Computed values

Calculations on AgLiO₄W in I4̄ with r2SCAN meta-GGA yield a unit cell volume of 221.3 Å³ and a number of atoms in the cell of 14. With MACE-MPA-0+D3(BJ) (machine-learned potential), we obtain for CsRbSn2O3 in R-3m a unit cell volume (hexagonal axes, Z = 3) of 551.6 Å³. Calculations on CrRh₂ in P6₃/mmc with HSE06 hybrid DFT yield a unit cell volume (6 atoms) of 76.67 Å³ and a volume per atom of 12.78 Å³. Calculations on GaIn₃N₄ in P4̄3m with DFT (PBE) yield a unit cell volume of 119.4 Å³ and a number of formula units Z of 1. With r²SCAN+D3(BJ)-ATM, we obtain for Cs₂F₆KMo in Fm3̄m a unit cell volume (Z = 4) of 769.9 Å³. With DFT (PBE), we obtain for HfO₈Ti₂Zr in C222 a unit cell volume of 312.9 Å³ and a number of formula units Z of 2. Calculations on BaGe₃Sn in I4mm with r2SCAN meta-GGA yield a unit cell volume of 259.1 Å³ and a number of atoms in the cell of 10. With MACE-MPA-0 (machine-learned potential), we obtain for half-Heusler ZrPdPb in F-43m a unit cell volume (Z = 4) of 272.4 Å³. With HSE06+D3, we obtain for potassium cesium antimonide (CsK₂Sb) in F4̄3m a unit cell volume (16 atoms) of 621.1 Å³ and a volume per atom of 38.82 Å³. Calculations on BiFeO₄ in Cmmm with PET-OMat-S (machine-learned potential) yield a unit cell volume of 151.9 Å³ and a number of atoms in the cell of 12. Calculations on MgSiN2 in R-3m with PBE+D4 yield a unit cell volume (hexagonal axes, 12 atoms) of 101.7 Å³. Calculations on Mn₃Sn₂ in R3̄m with MACE-MPA-0 (machine-learned potential) (remark: not the ground state) yield a unit cell volume (hexagonal axes, 30 atoms) of 519.2 Å³. Calculations on LaNa₃S₃ in R3̄ with DFT (PBEsol) yield a unit cell volume (hexagonal axes, Z = 6) of 1057 Å³. With MACE-MPA-0 (machine-learned potential), we obtain for Al₂Co₄ScTi in P4/mmm a unit cell volume of 102.7 Å³ and a number of formula units Z of 1. With PET-OMat-S (machine-learned potential), we obtain for HfMoN₄Zr₂ in P2/m a unit cell volume of 91.98 Å³ and a number of formula units Z of 1. With DFT (PBE), we obtain for Gd₆O₇Se₂ in P3̄m1 a unit cell volume of 253.7 Å³ and a number of formula units Z of 1. With AM05, we obtain for CaLiP in P6̄2m a unit cell volume of 170.8 Å³ and a number of formula units Z of 3. Calculations on AlCdInO₄ in R3m with DFT (PBE) yield a unit cell volume (hexagonal axes) of 265.8 Å³, a number of formula units Z of 3 and a volume per atom of 12.66 Å³. With SOGGA, we obtain for As₂In₅P₃ in I4̄m2 a unit cell volume of 524.2 Å³ and a number of atoms in the cell of 20. Calculations on Ba3ZrTi2O9 in P4/mmm with SevenNet-0 (machine-learned potential) yield a unit cell volume of 209.2 Å³ and a number of formula units Z of 1. Calculations on nickel germanide (NiGe) in P6/mmm with r2SCAN meta-GGA yield a unit cell volume (Z = 3) of 83.46 Å³. Calculations on Cd₃S₂Te₂Zn in R3m with HSE06 hybrid DFT yield a unit cell volume (hexagonal axes) of 687.4 Å³ and a number of formula units Z of 3. With r2SCAN meta-GGA, we obtain for MgPd₈Zn₂ in C2/m a unit cell volume (Z = 2) of 324.1 Å³. With PET-OMat-S (machine-learned potential), we obtain for Ag₂VZn₅ in I4/mmm a unit cell volume (16 atoms) of 244.6 Å³. With r2SCAN meta-GGA, we obtain for Hf₃N₅Zr₂ in R3̄m a unit cell volume (hexagonal axes) of 352.0 Å³ and a number of formula units Z of 3. Calculations on Cs2TlCl3 in Immm with DFT (PBEsol) yield a unit cell volume (12 atoms) of 451.5 Å³. With SevenNet-0 (machine-learned potential), we obtain for Ba2Cu2SO3 in Fmmm a unit cell volume of 568.7 Å³, a number of formula units Z of 4 and a volume per atom of 17.77 Å³. With DFT (PBEsol), we obtain for CaO₆SnTi₂ in Pmn2₁ a unit cell volume (Z = 2) of 234.2 Å³. With r²SCAN+U, we obtain for CoPd2ZrO6 in P1 a unit cell volume of 223.6 Å³ and a number of atoms in the cell of 20. Calculations on GaZr₃ in P6₃/mmc with WC yield a unit cell volume of 160.0 Å³ and a number of formula units Z of 2. Calculations on Al₂Mg in Cmcm with PET-MAD-S 1.6 (machine-learned potential) yield a unit cell volume (12 atoms) of 213.5 Å³. With r2SCAN meta-GGA, we obtain for F₆MoSr in Fm3̄m a unit cell volume (32 atoms) of 666.5 Å³.